DFT results

Calculations on AuAg5 (P4/mmm) with r²SCAN yield a mean Bader effective charge Q_B of Ag of 0.05 e and a mean Bader effective charge Q_B of Au of -0.23 e.
Calculations on Rb2TiBr6 (Fm-3m) with r2SCAN+rVV10 yield a mean Bader effective charge Q_B of Rb of 0.87 e, a mean Bader effective charge Q_B of Ti of 1.95 e and a mean Bader effective charge Q_B of Br of -0.61 e.
Calculations on C9H14Br4 (P-1) with r2SCAN+rVV10 yield a mean Bader effective charge Q_B of C of 0.02 e, a mean Bader effective charge Q_B of H of 0.02 e and a mean Bader effective charge Q_B of Br of -0.11 e.
With r²SCAN, we obtain for RhAc4LiO8 (Cmmm) a mean Bader effective charge Q_B of Li of 0.91 e, a mean Bader effective charge Q_B of Rh of 1.06 e, a mean Bader effective charge Q_B of Ac of 2.23 e and a mean Bader effective charge Q_B of O of -1.36 e.
With r2SCAN+rVV10, we obtain for HfMgBa2S5 (Cmc21) a mean Bader effective charge Q_B of Ba of 1.48 e, a mean Bader effective charge Q_B of Mg of 1.67 e, a mean Bader effective charge Q_B of Hf of 2.26 e and a mean Bader effective charge Q_B of S of -1.38 e.
Calculations on ZrNiIrSn (F-43m) with r²SCAN yield a mean Bader effective charge Q_B of Zr of 1.67 e, a mean Bader effective charge Q_B of Ni of -0.37 e, a mean Bader effective charge Q_B of Ir of -1.64 e and a mean Bader effective charge Q_B of Sn of 0.35 e.
Calculations on BiAm2 (I4/mmm) with r2SCAN+rVV10 yield a mean Bader effective charge Q_B of Am of 0.78 e and a mean Bader effective charge Q_B of Bi of -1.56 e.
Calculations on GaAu6Ba2 (P-3m1) with r²SCAN yield a mean Bader effective charge Q_B of Ba of 1.35 e, a mean Bader effective charge Q_B of Au of -0.54 e and a mean Bader effective charge Q_B of Ga of 0.52 e.
Calculations on Zn3LiRbO4 (Cm) with r²SCAN yield a mean Bader effective charge Q_B of Rb of 0.81 e, a mean Bader effective charge Q_B of Li of 0.89 e, a mean Bader effective charge Q_B of Zn of 1.24 e and a mean Bader effective charge Q_B of O of -1.36 e.
With r²SCAN, we obtain for BiCd(BF4)F6 (P21/c) a mean Bader effective charge Q_B of Bi of 3.03 e, a mean Bader effective charge Q_B of Cd of 1.64 e, a mean Bader effective charge Q_B of B of 2.53 e and a mean Bader effective charge Q_B of F of -0.72 e.
Calculations on Re2SCl12 (P21/m) with r2SCAN+rVV10 yield a mean Bader effective charge Q_B of Re of 1.73 e, a mean Bader effective charge Q_B of S of 0.98 e and a mean Bader effective charge Q_B of Cl of -0.37 e.
With r2SCAN+rVV10, we obtain for AuTeCl (P21/c) a mean Bader effective charge Q_B of Au of 0.05 e, a mean Bader effective charge Q_B of Te of 0.46 e and a mean Bader effective charge Q_B of Cl of -0.51 e.